{"formula": "TiTa3Mn4", "sg": "P4/mmm, no. 123", "xc": "DFT-r2SCAN", "Ti 3d partial density of states at the Fermi level per eV per Ti atom": 0.19, "Ta 5d partial density of states at the Fermi level per eV per Ta atom": 0.16, "Mn 3d partial density of states at the Fermi level per eV per Mn atom": 0.74}
{"formula": "ScNi3Ge2", "sg": "P63/mmc", "xc": "DFT-r2SCAN", "Sc 3d partial density of states at the Fermi level per eV per Sc atom": 0.71, "Ni 3d partial density of states at the Fermi level per eV per Ni atom": 0.56, "Ge 4s partial density of states at the Fermi level per eV per Ge atom": 0.032, "Ge 4p partial density of states at the Fermi level per eV per Ge atom": 0.32}
{"formula": "FePdAgAu", "sg": "P4mm", "xc": "DFT-r2SCAN", "Fe 3d partial density of states at the Fermi level per eV per Fe atom": 1.06, "Pd 4d partial density of states at the Fermi level per eV per Pd atom": 0.27, "Ag 4d partial density of states at the Fermi level per eV per Ag atom": 0.051, "Au 5d partial density of states at the Fermi level per eV per Au atom": 0.10}
{"formula": "Ag2In8Ga", "sg": "C2/m", "xc": "DFT-r2SCAN", "Ag 4d partial density of states at the Fermi level per eV per Ag atom": 0.046, "In 5s partial density of states at the Fermi level per eV per In atom": 0.097, "In 5p partial density of states at the Fermi level per eV per In atom": 0.32, "Ga 4s partial density of states at the Fermi level per eV per Ga atom": 0.067, "Ga 4p partial density of states at the Fermi level per eV per Ga atom": 0.23}
{"formula": "In3Sn", "sg": "I4/mmm, no. 139", "xc": "DFT-r2SCAN", "In 5s partial density of states at the Fermi level per eV per In atom": 0.14, "In 5p partial density of states at the Fermi level per eV per In atom": 0.26, "Sn 5s partial density of states at the Fermi level per eV per Sn atom": 0.076, "Sn 5p partial density of states at the Fermi level per eV per Sn atom": 0.46}
{"formula": "V2MoSn", "sg": "P4/mmm, no. 123", "xc": "DFT-r2SCAN", "V 3d partial density of states at the Fermi level per eV per V atom": 0.94, "Mo 4d partial density of states at the Fermi level per eV per Mo atom": 0.24, "Sn 5s partial density of states at the Fermi level per eV per Sn atom": 0.010, "Sn 5p partial density of states at the Fermi level per eV per Sn atom": 0.095}
{"formula": "VPd3Au2", "sg": "Cmmm, no. 65", "xc": "DFT-r2SCAN", "V 3d partial density of states at the Fermi level per eV per V atom": 1.31, "Pd 4d partial density of states at the Fermi level per eV per Pd atom": 0.31, "Au 5d partial density of states at the Fermi level per eV per Au atom": 0.13}
{"formula": "Sc3Au2Al3", "sg": "P-62m, no. 189", "xc": "DFT-r2SCAN", "Sc 3d partial density of states at the Fermi level per eV per Sc atom": 0.68, "Au 5d partial density of states at the Fermi level per eV per Au atom": 0.072, "Al 3p partial density of states at the Fermi level per eV per Al atom": 0.34}
{"formula": "Gd3Pd7P4", "sg": "C2/m, no. 12", "xc": "DFT-r2SCAN", "Gd 5d partial density of states at the Fermi level per eV per Gd atom": 0.39, "Gd 4f partial density of states at the Fermi level per eV per Gd atom": 0.045, "Pd 4d partial density of states at the Fermi level per eV per Pd atom": 0.47, "P 3p partial density of states at the Fermi level per eV per P atom": 0.61}
{"formula": "MgHf2Zr2", "sg": "C2/c", "xc": "DFT-r2SCAN", "Hf 5d partial density of states at the Fermi level per eV per Hf atom": 1.02, "Zr 4d partial density of states at the Fermi level per eV per Zr atom": 0.98}
{"formula": "MnSbTe3", "sg": "Pnma", "xc": "r²SCAN+rVV10", "Mn 3d partial density of states at the Fermi level per eV per Mn atom": 0.19, "Sb 5s partial density of states at the Fermi level per eV per Sb atom": 0.031, "Sb 5p partial density of states at the Fermi level per eV per Sb atom": 0.084, "Te 5s partial density of states at the Fermi level per eV per Te atom": 0.008, "Te 5p partial density of states at the Fermi level per eV per Te atom": 0.31}
{"formula": "NaAgSbBr6", "sg": "P312, no. 149", "xc": "r²SCAN+rVV10", "Ag 4d partial density of states at the Fermi level per eV per Ag atom": 0.82, "Sb 5s partial density of states at the Fermi level per eV per Sb atom": 0.77, "Sb 5p partial density of states at the Fermi level per eV per Sb atom": 0.012, "Br 4p partial density of states at the Fermi level per eV per Br atom": 0.60}
{"formula": "Ta4VMo3", "sg": "Pmmm, no. 47", "xc": "DFT-r2SCAN", "Ta 5d partial density of states at the Fermi level per eV per Ta atom": 0.55, "V 3d partial density of states at the Fermi level per eV per V atom": 1.19, "Mo 4d partial density of states at the Fermi level per eV per Mo atom": 0.64}
{"formula": "Hf6C2N3", "sg": "P-31m, no. 162", "xc": "DFT-r2SCAN", "Hf 5d partial density of states at the Fermi level per eV per Hf atom": 0.36, "C 2p partial density of states at the Fermi level per eV per C atom": 0.054, "N 2p partial density of states at the Fermi level per eV per N atom": 0.084}
{"formula": "La2ScCu", "sg": "P4mm, no. 99", "xc": "DFT-r2SCAN", "La 5d partial density of states at the Fermi level per eV per La atom": 1.20, "La 4f partial density of states at the Fermi level per eV per La atom": 0.15, "Sc 3d partial density of states at the Fermi level per eV per Sc atom": 0.98, "Cu 3d partial density of states at the Fermi level per eV per Cu atom": 0.10}
{"formula": "Li7CuSi2", "sg": "Pnma, no. 62", "xc": "DFT-r2SCAN", "Cu 3d partial density of states at the Fermi level per eV per Cu atom": 0.048, "Si 3p partial density of states at the Fermi level per eV per Si atom": 0.30}
{"formula": "MnPd2Au3", "sg": "Fddd, no. 70", "xc": "DFT-r2SCAN", "Mn 3d partial density of states at the Fermi level per eV per Mn atom": 0.18, "Pd 4d partial density of states at the Fermi level per eV per Pd atom": 0.23, "Au 5d partial density of states at the Fermi level per eV per Au atom": 0.098}
{"formula": "ZrFeCoGe2", "sg": "I-4m2, no. 119", "xc": "DFT-r2SCAN", "Zr 4d partial density of states at the Fermi level per eV per Zr atom": 0.51, "Fe 3d partial density of states at the Fermi level per eV per Fe atom": 0.63, "Co 3d partial density of states at the Fermi level per eV per Co atom": 0.64, "Ge 4s partial density of states at the Fermi level per eV per Ge atom": 0.013, "Ge 4p partial density of states at the Fermi level per eV per Ge atom": 0.10}
{"formula": "Sc2MgO", "sg": "R3m", "xc": "DFT-r2SCAN", "Sc 3d partial density of states at the Fermi level per eV per Sc atom": 0.72, "O 2p partial density of states at the Fermi level per eV per O atom": 0.060}
{"formula": "RbTl2CuBr5", "sg": "I4cm", "xc": "r²SCAN+U+rVV10", "Tl 6s partial density of states at the Fermi level per eV per Tl atom": 0.29, "Tl 6p partial density of states at the Fermi level per eV per Tl atom": 0.031, "Cu 3d partial density of states at the Fermi level per eV per Cu atom": 0.58, "Br 4p partial density of states at the Fermi level per eV per Br atom": 0.38}
{"formula": "Sr4Pd5As5", "sg": "Cmcm, no. 63", "xc": "DFT-r2SCAN", "Sr 4d partial density of states at the Fermi level per eV per Sr atom": 0.23, "Pd 4d partial density of states at the Fermi level per eV per Pd atom": 0.27, "As 4s partial density of states at the Fermi level per eV per As atom": 0.015, "As 4p partial density of states at the Fermi level per eV per As atom": 0.45}
{"formula": "Sc4SnGeN", "sg": "Cmcm, no. 63", "xc": "DFT-r2SCAN", "Sc 3d partial density of states at the Fermi level per eV per Sc atom": 1.10, "Sn 5s partial density of states at the Fermi level per eV per Sn atom": 0.008, "Sn 5p partial density of states at the Fermi level per eV per Sn atom": 0.11, "Ge 4s partial density of states at the Fermi level per eV per Ge atom": 0.008, "Ge 4p partial density of states at the Fermi level per eV per Ge atom": 0.11, "N 2p partial density of states at the Fermi level per eV per N atom": 0.046}
{"formula": "PdAg6Au2", "sg": "C2/m, no. 12", "xc": "DFT-r2SCAN", "Pd 4d partial density of states at the Fermi level per eV per Pd atom": 0.23, "Ag 4d partial density of states at the Fermi level per eV per Ag atom": 0.042, "Au 5d partial density of states at the Fermi level per eV per Au atom": 0.068}
{"formula": "Ca2Au4Al3", "sg": "Cmce, no. 64", "xc": "DFT-r2SCAN", "Ca 3d partial density of states at the Fermi level per eV per Ca atom": 0.37, "Au 5d partial density of states at the Fermi level per eV per Au atom": 0.073, "Al 3p partial density of states at the Fermi level per eV per Al atom": 0.45}
{"formula": "SrCa4Zn5", "sg": "P4/mmm, no. 123", "xc": "DFT-r2SCAN", "Sr 4d partial density of states at the Fermi level per eV per Sr atom": 0.79, "Ca 3d partial density of states at the Fermi level per eV per Ca atom": 0.61, "Zn 3d partial density of states at the Fermi level per eV per Zn atom": 0.005}
{"formula": "SrAl8", "sg": "I4/mmm", "xc": "DFT-r2SCAN", "Sr 4d partial density of states at the Fermi level per eV per Sr atom": 0.34, "Al 3p partial density of states at the Fermi level per eV per Al atom": 0.24}
{"formula": "MgCu2In", "sg": "P6_3/mmc, no. 194", "xc": "DFT-r2SCAN", "Cu 3d partial density of states at the Fermi level per eV per Cu atom": 0.071, "In 5s partial density of states at the Fermi level per eV per In atom": 0.060, "In 5p partial density of states at the Fermi level per eV per In atom": 0.50}
{"formula": "MnPd3In2", "sg": "P4/mmm, no. 123", "xc": "DFT-r2SCAN", "Mn 3d partial density of states at the Fermi level per eV per Mn atom": 0.27, "Pd 4d partial density of states at the Fermi level per eV per Pd atom": 0.22, "In 5s partial density of states at the Fermi level per eV per In atom": 0.086, "In 5p partial density of states at the Fermi level per eV per In atom": 0.34}
{"formula": "MgTiZn6", "sg": "P4/mmm, no. 123", "xc": "DFT-r2SCAN", "Ti 3d partial density of states at the Fermi level per eV per Ti atom": 1.99, "Zn 3d partial density of states at the Fermi level per eV per Zn atom": 0.013}
{"formula": "SrFeGe2", "sg": "P21/m", "xc": "DFT-r2SCAN", "Sr 4d partial density of states at the Fermi level per eV per Sr atom": 0.22, "Fe 3d partial density of states at the Fermi level per eV per Fe atom": 0.74, "Ge 4s partial density of states at the Fermi level per eV per Ge atom": 0.020, "Ge 4p partial density of states at the Fermi level per eV per Ge atom": 0.22}
{"formula": "NdAu2Al2", "sg": "P4/nmm", "xc": "DFT-r2SCAN", "Nd 5d partial density of states at the Fermi level per eV per Nd atom": 0.98, "Au 5d partial density of states at the Fermi level per eV per Au atom": 0.10, "Al 3p partial density of states at the Fermi level per eV per Al atom": 0.40}
{"formula": "Mg8Pd2Ag", "sg": "Cm, no. 8", "xc": "DFT-r2SCAN", "Pd 4d partial density of states at the Fermi level per eV per Pd atom": 0.10, "Ag 4d partial density of states at the Fermi level per eV per Ag atom": 0.023}